Calculations on fluorite-type PtAl2 in Fm-3m (+1.5% biaxial strain in the (110) plane) with r2SCAN meta-GGA yield an electronic DOS in a window of about ±0.2 eV centered on the Fermi energy of 0.378 states/eV per atom, an average vF of 10.24 10⁵ m/s and a mean biaxial stress (tension positive) of 2.427 GPa.

With DFT (PBEsol), we obtain for BSb in F-43m a harmonic average of the effective mass of holes over crystal directions of 0.203 m_0, a modulus of rigidity (Hill average) of 85.85 GPa, a Young's modulus (Voigt–Reuss–Hill average) of 202.9 GPa, a C11 of 192.8 GPa, a C12 of 63.07 GPa and a C44 of 103.6 GPa.

Calculations on NaGaSn2 in C2221 with r2SCAN meta-GGA yield a theoretical density of 5.10 g/cm3, an energy relative to competing phases of -46 meV/atom and a cohesive energy Ec of 2.82 eV/atom.

Calculations on tetragonal BaRu2P2 in I4/mmm with DFT (PBE) yield a theoretical density of 6.64 g/cm3, an energy relative to competing phases of -289 meV/atom, a cohesive energy Ec of 5.43 eV/atom and an electronic density of states at the Fermi level N(EF) of 0.34 per eV per atom.